compound & space group & functional & remark & result \\
\hline
SrCaPb intermetallic & R-3m & DFT-r2SCAN & - & unit-cell volume (hexagonal axes, 18 atoms) 720.2 Å³ \\
Mo2Rh intermetallic & Fd-3m & rev-vdW-DF2 & - & unit-cell volume (24 atoms) 373.4 Å³ \\
ordered BeSiAs1.5P0.5 & Pm & DFT-HSE06 & - & unit-cell volume (8 atoms) 146.6 Å³ \\
Zr2TeSe & P-6m2 & DFT-PBEsol & - & unit-cell volume 84.25 Å³; number of formula units Z 1; volume per atom 21.06 Å³ \\
Sm3Pd7Ga4 & C2/m & DFT-r2SCAN & - & unit-cell volume (Z = 2) 509.0 Å³ \\
lithium yttrium sulfide LiYS2 & I41/amd & DFT-PBEsol & - & unit-cell volume 317.5 Å³; number of atoms in the cell 16 \\
RhGa3 & Pm-3m & SCAN & - & unit-cell volume 57.96 Å³; number of atoms in the cell 4; volume per atom 14.49 Å³ \\
ScHf13As14 & P63 & DFT-r2SCAN & - & unit-cell volume (Z = 2) 1109 Å³ \\
lanthanum carbide La2C & Cmce & r²SCAN+rVV10 & - & unit-cell volume 330.1 Å³; number of atoms in the cell 12 \\
IrTeI & P63mc & r²SCAN+rVV10 & - & unit-cell volume 167.8 Å³; number of formula units Z 2 \\
ordered Sn0.75Ge0.25O2 & C222 & rigid-ion Morse (force field) & - & unit-cell volume (24 atoms) 298.2 Å³ \\
L12 NiAu3 & Pm-3m & PET-OMat-S (machine-learned potential) & - & unit-cell volume 64.64 Å³; number of atoms in the cell 4; volume per atom 16.16 Å³ \\
bismuth oxysulfide (Bi2O2S) & P-3m1 & DFT-HSE06 & - & unit-cell volume (Z = 1) 91.61 Å³; volume per atom 18.32 Å³ \\
Ta3VCo2 intermetallic & Fmm2 & r²SCAN+rVV10 & - & unit-cell volume (24 atoms) 348.2 Å³; volume per atom 14.51 Å³ \\
LuAsTe & P4/nmm & DFT-HSE06 & - & unit-cell volume (Z = 2) 143.6 Å³ \\
tungsten aluminum oxide WAlO4 & Cmmm & r²SCAN-L & - & unit-cell volume (12 atoms) 119.8 Å³ \\
tin sulfide Sn6S & P-31c & rev-vdW-DF2 & - & unit-cell volume (14 atoms) 367.7 Å³ \\
Ge3SiO8 & C2/m & CHGNet 0.3.0 (machine-learned potential) & - & unit-cell volume 223.0 Å³; number of formula units Z 2 \\
indium gallium aluminum nitride InGaAlN3 & Imm2 & DFT-PBE & - & unit-cell volume 152.0 Å³; number of atoms in the cell 12 \\
Ga3AlAsP3 & Pm & DFT-HSE06 & - & unit-cell volume 168.3 Å³; number of formula units Z 1 \\
calcium titanium ruthenium oxide Ca2TiRuO6 & P4/mmm & rVV10 & - & unit-cell volume (Z = 1) 119.0 Å³; volume per atom 11.90 Å³ \\
nickel palladium germanide Ni5PdGe3 & Amm2 & HISS & doubtful: it relaxed to a cell whose proportions differ from the given one's by over 8% & unit-cell volume 217.9 Å³; number of formula units Z 2 \\
Au3IrOF4 & P21 & DFT-r2SCAN & - & unit-cell volume (18 atoms) 284.8 Å³ \\
lithium neodymium germanide Li2Nd2Ge3 & Cmcm & DFT-r2SCAN & - & unit-cell volume 576.0 Å³; number of formula units Z 4 \\
potassium indium tin telluride KIn4SnTe6 & P-3m1 & r²SCAN+rVV10 & - & unit-cell volume 374.8 Å³; number of atoms in the cell 12 \\
iridium cobalt silicide IrCoSi4 & P4/mmm & PET-OMat-S (machine-learned potential) & - & unit-cell volume 85.29 Å³; number of atoms in the cell 6 \\
HfSi3C4 & P-4m2 & mBEEF & - & unit-cell volume (8 atoms) 92.14 Å³; volume per atom 11.52 Å³ \\
GeSiCSn & Pmm2 & optB88-vdW & - & unit-cell volume 76.85 Å³; number of atoms in the cell 4 \\
cesium niobium bromide CsNbBr3 & P63/mmc & DFT-HSE06 & - & unit-cell volume (10 atoms) 334.3 Å³ \\
rock-salt scandium bismuthide & - & DFT-PBEsol & - & unit-cell volume 209.8 Å³; number of formula units Z 4; volume per atom 26.22 Å³ \\
potassium indium bromide K3InBr4 & Fmm2 & r²SCAN+rVV10 & - & unit-cell volume (Z = 4) 1118 Å³ \\
BAlAsSb & P3m1 & SevenNet-l3i5 (machine-learned potential) & - & unit-cell volume 84.78 Å³; number of formula units Z 1 \\